Calculated properties

trigonal BiMgO₆Ru [P3̄1c] by DFT-r2SCAN -> unsigned quadrupole coupling constant (QCC) of Mg 1.87 MHz, frequency of the uppermost Mg NQR line 0.542 MHz, principal component of the electric field gradient at the ruthenium site 1.08 ×10²¹ V/m², quadrupole asymmetry parameter for ruthenium 0.36, unsigned quadrupole coupling constant (QCC) of Ru 12.0 MHz, frequency of the uppermost Ru NQR line 3.50 MHz